Simulation summary

compound  symmetry  theory  remark  result
Si–Mg–O–N glass (28.3 at.% Si, 13.3 at.% Mg, 35 at.% O and 23.3 at.% N)  -  r²SCAN+rVV10  a learned potential made the glass  density 2.801 g/cm³; Young's modulus 140.372 GPa; mean coordination of the cations 4.209; mean bond length 1.825 Å; formation energy -2.173 eV/atom
Ba<sub>4</sub>CoTa<sub>3</sub>O<sub>12</sub>  Im-3m  r²SCAN  -  density 8.12 g/cm³; cohesive energy 6.61 eV/atom